* film of TaB2(0001) on hexagonal MoS2(0001): r²SCAN+rVV10 (remark: this method failed a lab check: work of separation) work of interfacial separation 2.35 J m-2
* rhombohedral Ba3CeZrS6 (R-3c): r²SCAN+rVV10 formation enthalpy -2.37 eV/atom